Simulation summary

Pd5PbP (P4/mmm); MS2; conventional cell volume (7 atoms): 110.7 Å³